DFT results

formula & space group & system & method & result \\
\hline
La2MgGeO6 & P21/c & temperature: 300 & DFT (r2SCAN) & lattice thermal conductivity in its best direction at 300 K by the Boltzmann equation in r2SCAN 3.96 W/(m K); mean lattice thermal conductivity with one isotope of each element at 300 K by the Boltzmann equation in r2SCAN 3.57 W/(m K); share of the heat-carrying phonons' scattering that is by four-phonon collisions at 300 K by the Boltzmann equation in r2SCAN 9.0 %; free path beyond which half of the heat is carried at 300 K by the Boltzmann equation in r2SCAN 15.8 nm; lattice thermal conductivity along a at 300 K by the Boltzmann equation in r2SCAN 3.84 W/(m K); lattice thermal conductivity along b at 300 K by the Boltzmann equation in r2SCAN 3.96 W/(m K) \\
Ca$_2$HgF$_6$ & Immm, #71 & +2.4% (001) biaxial strain & DFT (r2SCAN) & lowest optical phonon at the zone centre (negative if imaginary) 86.89 cm⁻¹; mean electronic relative permittivity 2.514; long-wavelength refractive index (mean over directions) 1.586 \\
C$_4$S$_2$F$_{12}$(012) slab & P2$_1$/c, #14 & - & r2SCAN+D4 & surface energy 0.10 J/m2 \\
YScCu$_2$Si$_2$ & P$\bar{3}$m1, #164 & - & DFT (r2SCAN) & field gradient Vzz (Cu) 5.73 ×10²¹ V/m²; field gradient's asymmetry (Cu) 0.00; quadrupole coupling size (Cu) 30.5 MHz; highest NQR line (Cu) 15.3 MHz; field gradient Vzz (Si) 1.26 ×10²¹ V/m²; field gradient's asymmetry (Si) 0.00 \\